DFT results

At the r2SCAN level, InCuSiS4 (space group I-4) shows a rms displacement at 298 K (S, c) of 0.110 Å and a rms displacement at 298 K (S, perpendicular to c) of 0.102 Å.
At the r2SCAN level, cobaltite (CoAsS) shows a rms displacement at 298 K (S, a) of 0.058 Å, a rms displacement at 298 K (S, b) of 0.059 Å and a rms displacement at 298 K (S, c) of 0.059 Å.
According to r2SCAN+rVV10, TlNdSe2 (space group R-3m) has a rms displacement at 298 K (Tl, c) of 0.146 Å, a rms displacement at 298 K (Tl, perpendicular to c) of 0.152 Å, a rms displacement at 298 K (Nd, c) of 0.111 Å, a rms displacement at 298 K (Nd, perpendicular to c) of 0.090 Å, a rms displacement at 298 K (Se, c) of 0.104 Å and a rms displacement at 298 K (Se, perpendicular to c) of 0.101 Å.
According to r2SCAN+U, Ag2NiF4 (space group Pbam) has a rms displacement at 298 K (F, a) of 0.118 Å, a rms displacement at 298 K (F, b) of 0.130 Å and a rms displacement at 298 K (F, c) of 0.118 Å.
According to r2SCAN, Cu2YO4 (space group C2/c) has a rms displacement at 298 K (O, a) of 0.078 Å, a rms displacement at 298 K (O, b) of 0.066 Å and a rms displacement at 298 K (O, c) of 0.077 Å.
At the r2SCAN level, Gd2O2Te (space group I4/mmm) shows a rms displacement at 298 K (Gd, c) of 0.079 Å, a rms displacement at 298 K (Gd, perpendicular to c) of 0.073 Å, a rms displacement at 298 K (O, c) of 0.093 Å, a rms displacement at 298 K (O, perpendicular to c) of 0.075 Å, a rms displacement at 298 K (Te, c) of 0.094 Å and a rms displacement at 298 K (Te, perpendicular to c) of 0.118 Å.
At the r2SCAN level, Cs2CuF4 (space group Cmce) shows a rms displacement at 298 K (F, a) of 0.132 Å, a rms displacement at 298 K (F, b) of 0.147 Å and a rms displacement at 298 K (F, c) of 0.147 Å.
According to r2SCAN, YRhO3 (space group Pnma) has a rms displacement at 298 K (Y, a) of 0.060 Å, a rms displacement at 298 K (Y, b) of 0.076 Å, a rms displacement at 298 K (Y, c) of 0.068 Å, a rms displacement at 298 K (Rh, a) of 0.051 Å, a rms displacement at 298 K (Rh, b) of 0.055 Å and a rms displacement at 298 K (Rh, c) of 0.056 Å.
At the r2SCAN level, FeAl2 (space group Fddd) shows a rms displacement at 298 K (Fe, a) of 0.067 Å, a rms displacement at 298 K (Fe, b) of 0.064 Å, a rms displacement at 298 K (Fe, c) of 0.060 Å, a rms displacement at 298 K (Al, a) of 0.075 Å, a rms displacement at 298 K (Al, b) of 0.080 Å and a rms displacement at 298 K (Al, c) of 0.071 Å.
According to r2SCAN+U, NbCo3Ba4O12 (space group P1) has a rms displacement at 298 K (Nb, a) of 0.057 Å, a rms displacement at 298 K (Nb, b) of 0.056 Å, a rms displacement at 298 K (Nb, c) of 0.056 Å, a rms displacement at 298 K (O, a) of 0.078 Å, a rms displacement at 298 K (O, b) of 0.079 Å and a rms displacement at 298 K (O, c) of 0.079 Å.
According to r2SCAN, SrYCuSe2S (space group Cmcm) has a rms displacement at 298 K (Sr, a) of 0.090 Å, a rms displacement at 298 K (Sr, b) of 0.103 Å, a rms displacement at 298 K (Sr, c) of 0.139 Å, a rms displacement at 298 K (Y, a) of 0.081 Å, a rms displacement at 298 K (Y, b) of 0.095 Å and a rms displacement at 298 K (Y, c) of 0.083 Å.
According to r2SCAN+U, CrFeCoO4 (space group Imma) has a rms displacement at 298 K (Cr, a) of 0.059 Å, a rms displacement at 298 K (Cr, b) of 0.055 Å, a rms displacement at 298 K (Cr, c) of 0.058 Å, a rms displacement at 298 K (O, a) of 0.071 Å, a rms displacement at 298 K (O, b) of 0.069 Å and a rms displacement at 298 K (O, c) of 0.071 Å.
According to r2SCAN+U, V3MgY4O12 (space group P-1) has a rms displacement at 298 K (Y, a) of 0.069 Å, a rms displacement at 298 K (Y, b) of 0.063 Å, a rms displacement at 298 K (Y, c) of 0.071 Å, a rms displacement at 298 K (Mg, a) of 0.068 Å, a rms displacement at 298 K (Mg, b) of 0.069 Å and a rms displacement at 298 K (Mg, c) of 0.064 Å.
At the r2SCAN level, Sr2DySbO6 (space group P21/c) shows a rms displacement at 298 K (Sb, a) of 0.052 Å, a rms displacement at 298 K (Sb, b) of 0.052 Å, a rms displacement at 298 K (Sb, c) of 0.051 Å, a rms displacement at 298 K (O, a) of 0.087 Å, a rms displacement at 298 K (O, b) of 0.091 Å and a rms displacement at 298 K (O, c) of 0.089 Å.
At the r2SCAN level, Co5Ge (space group Cmmm) shows a rms displacement at 298 K (Co, a) of 0.071 Å, a rms displacement at 298 K (Co, b) of 0.074 Å, a rms displacement at 298 K (Co, c) of 0.071 Å, a rms displacement at 298 K (Ge, a) of 0.071 Å, a rms displacement at 298 K (Ge, b) of 0.075 Å and a rms displacement at 298 K (Ge, c) of 0.070 Å.
According to r2SCAN, LiBaPO4 (space group P31c) has a rms displacement at 298 K (O, c) of 0.128 Å and a rms displacement at 298 K (O, perpendicular to c) of 0.118 Å.